Calculated properties

formula; space group; functional; shear modulus (VRH average) [GPa]; Young's modulus E in the Hill approximation [GPa]; C11 [GPa]; C12 [GPa]; C13 [GPa]; C33 [GPa]
Nb₃W₂Mo₄; P3̄m1; MACE-MPA-0 (machine-learned potential); 109.0; 292.2; 446.4; 223.5; 252.2; 400.4